{"compound": "TaNiRhZn", "space_group": "F-43m, #216", "method": "r2SCAN meta-GGA", "reflectance dip wavelength [nm]": 510, "reflectance at the dip [%]": 46}